Simulation summary

ThZr$_{2}$F$_{12}$ in C2/m, No. 12
functional: DFT (r2SCAN)
mean electron effective mass: 3.70 electron masses

AgAu$_{2}$O$_{4}$ in I4$_{1}$/a, No. 88
functional: DFT (r2SCAN)
mean electron effective mass: 4.20 electron masses

Pb3CdS2Se2 in R3m, -2.25% biaxial strain in the (11-20) plane
functional: vdW-DF-cx
remark: doubtful
mean electron effective mass: 0.16 electron masses

LiAlSn$_{2}$O$_{6}$ in R3, No. 146
functional: DFT (r2SCAN)
mean electron effective mass: 0.34 electron masses

Mg$_{2}$CoO$_{4}$ in Fd$\bar{3}$m, No. 227
functional: r2SCAN+U
mean electron effective mass: 6.20 electron masses

Ba$_{2}$Sr$_{2}$Sb$_{2}$S in I4/mmm, No. 139
functional: r2SCAN+rVV10
mean electron effective mass: 0.31 electron masses

Mg$_{2}$Ta$_{2}$O$_{7}$ in C2/m, No. 12, -0.5% uniaxial strain along [100]
functional: DFT (PBEsol)
mean electron effective mass: 1.72 electron masses

B-Ta$_{2}$O$_{5}$
functional: DFT (r2SCAN)
mean electron effective mass: 2.70 electron masses